Calculated properties

## Rb2CuCl4 (Cmce)
revPBE results
spin moment at the Cu site: 0.52 Bohr magnetons